Computed values

monoclinic Rb2Y2SnS6 (C2/m) was studied in r2SCAN+rVV10, where its field gradient Vzz (Sn) equals -2.41 ×10²¹ V/m² and its field gradient's asymmetry (Sn) equals 0.39.

Within r2SCAN+rVV10, monoclinic C8H15NO6 (P2_1) is found to have an energy above hull of 206 meV/atom, a cohesive energy of 4.44 eV/atom and a density of 1.57 g/cm³.

monoclinic Cs2CeCl4F2 (C2/m) was studied in HSE06, where its computed least direct gap equals 3.41 eV and its computed band gap with spin-orbit coupling equals 3.34 eV.

Within LDA, orthorhombic Y2Sc2GaN5 (Immm) is found to have a computed band gap of 0.37 eV.

Within r2SCAN+rVV10, monoclinic La4PTe2Se (P2/m) is found to have a formation energy of -2.00 eV per atom.

Within SevenNet-l3i5 (machine-learned potential), Mg4HgZnTe6 (P3m1) is found to have a lowest optical phonon at the zone centre (negative if imaginary) of 18.31 cm⁻¹.

orthorhombic Fe2Pd2Pt (Immm) was studied in r2SCAN, where its mean Bader basin volume (Fe) equals 10.4 Å³, its mean Bader basin volume (Pd) equals 15.6 Å³ and its mean Bader basin volume (Pt) equals 18.5 Å³.

a Hg0.0625Cd0.375Mg0.5625S/Cd0.4375Mg0.5625S0.875Te0.125 heterostructure (substrate: Cd0.4375Mg0.5625S(001)) was studied in HSE06 + SOC, where its electron barrier from the first layer into the second equals 0.0680 eV, its hole barrier from the first layer into the second equals -0.614 eV, its computed first layer's gap equals 3.08 eV and its computed second layer's gap equals 2.53 eV.

Within PBEsol, rhombohedral B2PSb (R3m) (+1% [0001] uniaxial strain) is found to have a lowest optical phonon at the zone centre (negative if imaginary) of 81.45 cm⁻¹, a mean lattice thermal conductivity at 300 K of 110.0 W/(m K), a lattice thermal conductivity across the c axis at 300 K of 143.2 W/(m K) and a mean lattice thermal conductivity at 300 K with a single isotope of each element of 131.1 W/(m K).

triclinic C22H19NOSe (P1) was studied in r2SCAN+rVV10 shifted to the HSE06 gap, where its onset of direct absorption at 1 per μm equals 3.09 eV, its computed onset above band gap equals 0.04 eV, its onset of direct absorption at 10 per μm equals 3.10 eV, its direct absorption at 589 nm equals 0.00 per μm and its efficiency of an ideal solar cell 0.5 μm thick by direct absorption equals 2.4 %.

Sn4S3Se2Te3 (P3m1) was studied in r2SCAN+D3(BJ), where its lattice constant a equals 3.864 Å and its lattice constant c equals 25.20 Å.

BaTi2O4 (P2/c) was studied in r2SCAN+U, where its formation energy equals -3.14 eV per atom.

Within r2SCAN, monoclinic CoGe is found to have a mean Bader basin volume (Co) of 11.3 Å³ and a mean Bader basin volume (Ge) of 14.6 Å³.

rhombohedral Rb3Sc3TiS8 (R-3m) was studied in r2SCAN+rVV10, where its electron density of states mass equals 1.4 m_e, its effective density of conduction states at 300 K equals 4.3e+19 per cm³, its distance to the next conduction band equals 0.06 eV, its hole mass equals 0.68 m_e, its hole density of states mass equals 1.8 m_e and its effective density of valence states at 300 K equals 6.2e+19 per cm³.

Within r2SCAN, tetragonal YPtAl3 (I4mm) is found to have an interband ε2 (0.5 eV) of 43, an interband ε2 (0.75 eV) of 60, an interband ε2 (1 eV) of 32, an interband ε2 (1.25 eV) of 21, an interband ε2 (1.5 eV) of 20 and an interband ε2 (2 eV) of 21.

Within r2SCAN+rVV10 with HSE06 band edges, a film of rhombohedral RbDyO2(10-14) on zinc-blende ZnTe(110) (remark: 4f levels left out) is found to have a valence offset (film less substrate) of -1.14 eV and a conduction offset (film less substrate) of 1.87 eV.

Within r2SCAN, rhombohedral Al2Zr2TaN6 (R-3m) (spin polarization neglected) is found to have a density of 6.76 g/cm³, a cohesive energy of 6.44 eV/atom and a states at Fermi level of 0.268 per eV per atom.

Within r2SCAN+rVV10, gadolinium-155 Mössbauer spectra of hexagonal GdYH2Br4 (P-6m2) is found to have an isomer shift against a source in SmPd3 (Gd) of 0.60 mm/s, a quadrupole coupling (Gd) of 4.15 mm/s, a field gradient Vzz (Gd) of 9.44 ×10²¹ V/m² and a field gradient's asymmetry (Gd) of 0.00.

Within r2SCAN+rVV10 with HSE06 band edges, interstitial H in Ag2MgSiTe4 (I-42m) (in the growth that favours it most) is found to have a formation energy with Fermi level at valence band top (charge +1) of 1.17 eV and a formation energy with Fermi level at valence band top (charge -1) of 2.19 eV.

a-Fe–Co–B (44 at.% Fe, 36 at.% Co and 20 at.% B) was studied in r2SCAN (remark: a learned potential made the glass), where its harmonic heat capacity (500 K) equals 0.490 J/(g K) and its harmonic heat capacity (600 K) equals 0.499 J/(g K).

Within r2SCAN, monoclinic SrZn2Cl6 (C2/c) is found to have a r2SCAN gap without the coupling of 4.75 eV.

the monoclinic GdP5 (100) surface (P2_1/m) (outermost layer a half layer of Gd, subsurface 3 P, 2 P, 2 P, 3 P, 2 Gd and 3 P) was studied in r2SCAN, where its computed gap at face equals 0.27 eV.

Within PET-OMat-S (machine-learned potential), the hexagonal Ti4AlGeN2 (11-20) surface (P-6m2) (4.5 Å thick layer) is found to have a surface energy of 1.99 J/m².

Within r2SCAN, monoclinic ScNi2B2 (C2/c) is found to have a formation energy of -0.58 eV per atom.

tetragonal Ba2Nb5O9(001) grown on cubic LiCl(100) was studied in r2SCAN+rVV10 (remark: this method failed a lab check: work of separation), where its work of separation equals 0.57 J/m².

triclinic C8H10Cl2O2Ru (P-1) was studied in r2SCAN+rVV10, where its mean Bader basin volume (Ru) equals 14.2 Å³, its mean Bader basin volume (H) equals 5.5 Å³, its mean Bader basin volume (C) equals 8.9 Å³, its mean Bader basin volume (O) equals 15.0 Å³ and its mean Bader basin volume (Cl) equals 28.4 Å³.

monoclinic SnV4O12 (C2) (evaluated at temperature T = 300 K) was studied in r2SCAN, where its cubic forces at classical thermal displacements percent of harmonic equals 15.

monoclinic Sr3La4O9 (Cc) was studied in HSE06, where its computed band gap equals 5.31 eV.

Within r2SCAN + SOC, positive charge carriers (holes) in trigonal Ba3CaTa2O9 (P-3m1) is found to have a highest power factor over relaxation time (300 K) of 32 ×10¹⁰ W/(m K² s), a highest power factor over relaxation time (600 K) of 46 ×10¹⁰ W/(m K² s) and a highest power factor over relaxation time (900 K) of 51 ×10¹⁰ W/(m K² s).

Within r2SCAN+rVV10, the (100) surface of SbTeSe3 (P-1) is found to have a surface energy of 0.29 J/m².

Within r2SCAN+rVV10, antiperovskite K3OI(110) grown on fluorite CaF2(110) is found to have a work of separation of 0.36 J/m², a shortest distance across of 2.58 Å and an interface dipole of -0.33 eV.

Within r2SCAN, TiIrZn (Pnma) is found to have a formation energy of -0.62 eV per atom.